DFT results

- BiNi4Sc (F-43m): r2SCAN meta-GGA μ0M 0.14 T, spin polarization at the Fermi level 19 %